Computed values

At the r2SCAN, harmonic level, rhombohedral ordered Na₀.₂Li₀.₈F (R3̄m, No. 166) shows a phonon cutoff frequency from r2SCAN of 629 cm⁻¹, an ω_upper/ω_lower of the lowest phonon gap (r2SCAN, 1 if none) of 1 and a r2SCAN harmonic volumetric specific heat at 298 K of 3.92 MJ/(m³·K).
At the GGA-PBEsol level, rhombohedral AlTlPAs (R3m, No. 160) shows a ΔE_f of -0.12 eV per atom.